With PBEsol, we obtain for Zr3N2O3 in Cmcm a volume of the unit cell (32 atoms) of 451.8 Å³.
With vdW-DF-C09, we obtain for calcium yttrium telluride (CaY2Te3) in P-3m1 a volume of the conventional unit cell (Z = 1) of 174.0 Å³ and a volume per atom of 29.00 Å³.
With r2SCAN, we obtain for magnesium manganese hydride (Mg2MnH7) in Cmcm a cell volume (40 atoms) of 288.0 Å³ and a volume per atom of 7.200 Å³.
Calculations on MgMnGe in P4/nmm with rev-vdW-DF2 yield a unit cell volume of 96.65 Å³ and a number of atoms in the cell of 6.